{"compound": "lithium borocarbide", "space_group": "P-6m2", "method": "LAK", "unit-cell volume (3 atoms) [Å³]": 23.26}
{"compound": "Zn3Sn3S4Se2", "space_group": "C2/m", "method": "PET-MAD-S 1.6 (machine-learned potential)", "unit-cell volume (Z = 2) [Å³]": 517.8}
{"compound": "CsAg3Cl4", "space_group": "Pm-3m", "method": "MACE-MPA-0 (machine-learned potential)", "unit-cell volume (8 atoms) [Å³]": 221.8}
{"compound": "L12 yttrium trialuminide", "method": "GGA-PBEsol", "unit-cell volume [Å³]": 75.11, "number of formula units Z": 1, "volume per atom [Å³]": 18.78}
{"compound": "VNiGa2", "space_group": "P4/mmm", "method": "r²SCAN", "unit-cell volume (Z = 1) [Å³]": 51.92}
{"compound": "GaAl2P2As", "space_group": "I-4m2", "method": "r²SCAN", "unit-cell volume (12 atoms) [Å³]": 256.1}
{"compound": "NaC6", "space_group": "P6/mmm", "method": "r²SCAN+rVV10", "unit-cell volume (Z = 1) [Å³]": 72.52, "volume per atom [Å³]": 10.36}
{"compound": "YLuAu2In4", "space_group": "Amm2", "method": "GGA-PBEsol", "unit-cell volume (16 atoms) [Å³]": 352.9}
{"compound": "Al8V7SiO28", "space_group": "P1", "method": "HSE", "unit-cell volume (44 atoms) [Å³]": 517.4}
{"compound": "nickel monoaluminide", "space_group": "R-3m", "method": "GGA-PBEsol", "unit-cell volume (hexagonal axes, 6 atoms) [Å³]": 73.40, "volume per atom [Å³]": 12.23}
{"compound": "LiMgGe", "space_group": "Pmmn", "method": "r²SCAN", "unit-cell volume [Å³]": 104.2, "number of formula units Z": 2, "volume per atom [Å³]": 17.37}
{"compound": "Ni2VTe3", "space_group": "P21/m", "method": "r²SCAN+rVV10", "unit-cell volume (Z = 2) [Å³]": 263.5, "volume per atom [Å³]": 21.96}
{"compound": "CdZnO2", "space_group": "P3m1", "method": "GGA-PBEsol", "unit-cell volume [Å³]": 55.76, "number of atoms in the cell": 4}
{"compound": "BaRhAsO6", "space_group": "P312", "method": "HISS", "unit-cell volume (9 atoms) [Å³]": 125.3}
{"compound": "YRhGa4Al", "space_group": "P4/mmm", "method": "r²SCAN", "unit-cell volume [Å³]": 125.6, "number of atoms in the cell": 7}
{"compound": "strontium", "space_group": "Fm-3m", "method": "GGA-PBE", "unit-cell volume [Å³]": 218.6, "number of atoms in the cell": 4}
{"compound": "LuCuCoP2", "space_group": "I-4m2", "method": "r²SCAN", "unit-cell volume (10 atoms) [Å³]": 136.9}
{"compound": "TiTaWAl", "space_group": "P4mm", "method": "PET-OMAD-S (machine-learned potential)", "unit-cell volume (Z = 1) [Å³]": 64.65}
{"compound": "ordered Ge0.5Si0.5C", "space_group": "P3m1", "method": "MACE-MPA-0 (machine-learned potential)", "remark": "doubtful: it relaxed to a cell whose proportions differ from the given one's by over 8%", "unit-cell volume [Å³]": 140.3, "number of atoms in the cell": 12}
{"compound": "Ni6ZnGa", "space_group": "P4/mmm", "method": "r²SCAN", "unit-cell volume (8 atoms) [Å³]": 88.40, "volume per atom [Å³]": 11.05}
{"compound": "MnFe", "space_group": "P4/nmm", "method": "BEEF-vdW", "unit-cell volume (4 atoms) [Å³]": 45.19, "volume per atom [Å³]": 11.30}
{"compound": "Y5Mo2Se12", "space_group": "C2/m", "method": "GGA-PBEsol", "unit-cell volume (38 atoms) [Å³]": 957.8, "volume per atom [Å³]": 25.21}
{"compound": "ZnCo2In", "space_group": "P4/mmm", "method": "HSEsol", "unit-cell volume (4 atoms) [Å³]": 50.76}
{"compound": "Sr2RuNbO6", "space_group": "C2/m", "method": "GGA-PBEsol", "unit-cell volume (20 atoms) [Å³]": 247.2, "volume per atom [Å³]": 12.36}
{"compound": "LaHg2Zn", "space_group": "Fm-3m", "method": "BLYP", "unit-cell volume (16 atoms) [Å³]": 430.7}
{"compound": "Tl4SnSe8", "space_group": "R3m", "method": "r²SCAN", "unit-cell volume (hexagonal axes) [Å³]": 1146, "number of formula units Z": 3}
{"compound": "Ti2Cu3", "space_group": "P4/nmm", "method": "HSE", "unit-cell volume (Z = 2) [Å³]": 137.4}
{"compound": "Sc3ZnN", "space_group": "Imma", "method": "r²SCAN", "unit-cell volume (20 atoms) [Å³]": 334.8}
{"compound": "nickel monoxide", "space_group": "Fm-3m", "method": "r²SCAN", "unit-cell volume [Å³]": 72.16, "number of formula units Z": 4}
{"compound": "rocksalt titanium monocarbide", "method": "r²SCAN", "unit-cell volume [Å³]": 81.05, "number of atoms in the cell": 8}
{"compound": "CsGdS4", "space_group": "P4/nbm", "method": "r²SCAN+rVV10", "unit-cell volume [Å³]": 307.3, "number of atoms in the cell": 12}
{"compound": "Cd5ZnSe5Te", "space_group": "Pmm2", "method": "r²SCAN", "unit-cell volume [Å³]": 345.9, "number of atoms in the cell": 12, "volume per atom [Å³]": 28.83}